DFT results

Within DFT-r2SCAN, ZnBeS2 (zinc beryllium sulfide) (R3m) is found to have a heat capacity C_v at 50 K of 13.6 J/(mol K), a heat capacity C_v at 100 K of 36.0 J/(mol K), a heat capacity C_v at 200 K of 68.4 J/(mol K), a heat capacity C_v at 298 K of 82.4 J/(mol K), a heat capacity C_v at 600 K of 94.8 J/(mol K) and a heat capacity C_v at 1000 K of 98.0 J/(mol K).
Within DFT-r2SCAN, perovskite-type NdRh3B is found to have a heat capacity C_v at 50 K of 35.0 J/(mol K), a heat capacity C_v at 100 K of 74.0 J/(mol K), a heat capacity C_v at 200 K of 100.0 J/(mol K), a heat capacity C_v at 298 K of 111.0 J/(mol K), a heat capacity C_v at 600 K of 120.5 J/(mol K) and a heat capacity C_v at 1000 K of 123.0 J/(mol K).